Simulation summary

compound & symmetry & functional & result \\
\hline
ordered Hf$_{0.5}$Zr$_{0.5}$I$_2$ & P2/m & DFT-PBE & volume of the unit cell 211.4 Å³; number of atoms in the cell 6; volume per atom 35.24 Å³ \\
wurtz-stannite Ag$_2$CdS$_4$Sn & - & DFT-HSE06 & volume of the unit cell 397.5 Å³; number of atoms in the cell 16 \\
BaNi3ZnGa & P-6m2 & DFT-r2SCAN & volume of the unit cell (6 atoms) 98.04 Å³ \\
MgO$_5$V$_2$ & Cmcm & DFT-r2SCAN & volume of the unit cell 403.2 Å³; number of formula units Z 4 \\
B$_2$Ta & Cmmm & rSCAN & volume of the unit cell (6 atoms) 54.76 Å³ \\
RbK2ScBr6 & R3 & r2SCAN+SOC & volume of the unit cell (hexagonal axes, Z = 3) 1136 Å³; volume per atom 37.85 Å³ \\
HfSSe & R3m & DFT-PBE & volume of the unit cell (hexagonal axes, Z = 3) 256.4 Å³ \\
OsPSb & Pmn2$_1$ & DFT-r2SCAN & volume of the unit cell (6 atoms) 108.5 Å³ \\
Bi$_2$Ca$_2$O$_2$Pb$_3$ & P$\bar{4}$m2 & DFT-r2SCAN & volume of the unit cell 236.7 Å³; number of formula units Z 1; volume per atom 26.30 Å³ \\
CdP$_2$Si chalcopyrite & - & PET-MAD-S 1.6 (machine-learned potential) & volume of the unit cell 340.0 Å³; number of formula units Z 4 \\
GaInO$_3$ & R32 & DFT-PBEsol & volume of the unit cell (hexagonal axes) 335.5 Å³; number of formula units Z 6; volume per atom 11.18 Å³ \\
CsTlSbF5 & Cmcm & DFT-r2SCAN & volume of the unit cell (Z = 4) 655.4 Å³; volume per atom 20.48 Å³ \\
Al$_2$P$_2$PbS$_8$Te$_2$ & P1 & r2SCAN+rVV10 & volume of the unit cell 420.0 Å³; number of atoms in the cell 15; volume per atom 28.00 Å³ \\
Heusler TaRu2Al & Fm-3m & DFT-PBE & volume of the unit cell (16 atoms) 236.7 Å³ \\
Hg$_2$S$_4$SeZn$_3$ & R3m & Stillinger-Weber (force field) & volume of the unit cell (hexagonal axes) 670.2 Å³; number of formula units Z 3 \\
AgCl$_3$Mg & P$\bar{3}$1m & DFT-PBEsol & volume of the unit cell (10 atoms) 225.3 Å³; volume per atom 22.53 Å³ \\
Li2FeO2 & Immm & DFT-r2SCAN & volume of the unit cell 101.5 Å³; number of formula units Z 2 \\
Ge$_3$Si$_6$Sn & Imm2 & GFN1-xTB (tight binding) & volume of the unit cell 469.4 Å³; number of formula units Z 2 \\
BeSe & P4$_2$/mnm & PET-MAD-S 1.6 (machine-learned potential) & volume of the unit cell (Z = 4) 143.9 Å³ \\
ordered PtGe$_{0.5}$Si$_{0.5}$ & Pmn2$_1$ & PET-OMAD-S (machine-learned potential) & volume of the unit cell (8 atoms) 124.0 Å³ \\
FHMg & Cmmm & DFT-HSE06 & volume of the unit cell (Z = 4) 127.4 Å³; volume per atom 10.62 Å³ \\
CdSe$_2$Te$_4$Zn$_5$ & P3m1 & DFT-HSE06 & volume of the unit cell (Z = 1) 335.7 Å³; volume per atom 27.97 Å³ \\
Ge$_2$V & I4/mmm & MS-PBEl & volume of the unit cell 86.49 Å³; number of formula units Z 2; volume per atom 14.41 Å³ \\
BeHgS$_4$Zn$_2$ & R3m & DFT-PBEsol & volume of the unit cell (hexagonal axes, Z = 3) 463.5 Å³ \\
CuInSrZn$_2$ & Imm2 & DFT-HSE06 & volume of the unit cell (Z = 2) 219.1 Å³; volume per atom 21.91 Å³ \\
Pb2BiNbO6 & P4/mmm & DFT-HSE06 & volume of the unit cell (10 atoms) 151.5 Å³; volume per atom 15.15 Å³ \\
CuPt & Pm$\bar{3}$m & PET-OMat-S (machine-learned potential) & volume of the unit cell 27.46 Å³; number of atoms in the cell 2; volume per atom 13.73 Å³ \\
AlBN$_2$ & Cm & DFT (LDA) & volume of the unit cell (Z = 2) 70.31 Å³ \\
NNi$_2$Zr$_4$ & Fd$\bar{3}$m & DFT-PBEsol & volume of the unit cell (Z = 16) 1758 Å³ \\
AuCu$_2$Pt & F$\bar{4}$3m & SevenNet-l3i5 (machine-learned potential) & volume of the unit cell (16 atoms) 236.8 Å³ \\
InAlGa2As2Sb2 & Pm & DFT (LDA) & volume of the unit cell 210.7 Å³; number of formula units Z 1 \\
NiPt7Cu & Imm2 & SevenNet-l3i5 (machine-learned potential) & volume of the unit cell 267.3 Å³; number of atoms in the cell 18 \\